First-principles data

orthorhombic Au2 Cu4 Pt1 in Cmmm, #65 | r2SCAN meta-GGA | unit-cell volume: 199.3 Å³ | number of atoms in the cell: 14